## Sr2Pt3ZnAs4 (P-4m2)
r2SCAN results
resistivity times mean free path along worst axis: 63.6 ×10⁻¹⁶ Ω m²

## Ba2CuGa5 (Cmcm)
r2SCAN results
resistivity times mean free path along worst axis: 65.5 ×10⁻¹⁶ Ω m²

## HfNiSb (P-6m2)
r2SCAN results
resistivity times mean free path along worst axis: 14.8 ×10⁻¹⁶ Ω m²

## VFe2AlB4 (Pmmm)
r2SCAN results
resistivity times mean free path along worst axis: 174 ×10⁻¹⁶ Ω m²

## Y8Se (P-62m)
r2SCAN results
resistivity times mean free path along worst axis: 65.3 ×10⁻¹⁶ Ω m²
spin polarisation of current: 0.0 %

## Ti3Ir3Ge2Si (P-62m)
r2SCAN results
resistivity times mean free path along worst axis: 29.3 ×10⁻¹⁶ Ω m²

## CaGe (Cmcm)
r2SCAN results
resistivity times mean free path along worst axis: 62.7 ×10⁻¹⁶ Ω m²

## Sc3Hf4TiN8 (R-3m)
r2SCAN results
resistivity times mean free path along worst axis: 11.9 ×10⁻¹⁶ Ω m²

## NbVWMo3 (P21/m)
r2SCAN results
resistivity times mean free path along worst axis: 9.88 ×10⁻¹⁶ Ω m²

## CaRh4In6 (I-42m)
r2SCAN results
resistivity times mean free path along worst axis: 23.9 ×10⁻¹⁶ Ω m²

## CePd2Sn2 (P21/m)
r2SCAN results
resistivity times mean free path along worst axis: 23.3 ×10⁻¹⁶ Ω m²

## Rh5Ir (Amm2)
r2SCAN results
resistivity times mean free path along worst axis: 6.10 ×10⁻¹⁶ Ω m²

## TiW4Si10 (I4/mmm)
r2SCAN results
resistivity times mean free path along worst axis: 179 ×10⁻¹⁶ Ω m²

## Sr6AlSb2 (P-62m)
r2SCAN+rVV10 results
resistivity times mean free path along worst axis: 116 ×10⁻¹⁶ Ω m²
spin polarisation of current: 95 %